## YAu₄Sb [F-43m, cubic]
DFT-r2SCAN results
solar absorptivity of the opaque material: 39 %
fraction of daylight transmitted by a 10-nm-thick film: 14 %
mean interband ε″ (800–2500 nm): 47

## LaRuH₅ [P2₁/m, monoclinic]
DFT-r2SCAN results
solar absorptivity of the opaque material: 71 %
fraction of daylight transmitted by a 10-nm-thick film: 58 %
bandwidth of hyperbolic dispersion: 0.11 eV
mean interband ε″ (800–2500 nm): 6.3

## LaRhS [P-6m2, hexagonal]
DFT-r2SCAN results
solar absorptivity of the opaque material: 56 %
fraction of daylight transmitted by a 10-nm-thick film: 30 %
bandwidth of hyperbolic dispersion: 0.00 eV
mean interband ε″ (800–2500 nm): 8.1